{"formula": "interfacial Bi occupying the Si site in the C54-TiSi2(111)/Si(001) contact", "case": "incorporated dose: 1.12x10^14 at/cm2", "xc": "HSE06", "remark": "an idealized interface; the same calculation in r2SCAN failed its lab check", "n-type SBH [eV]": 0.48, "SBH for holes [eV]": 0.67}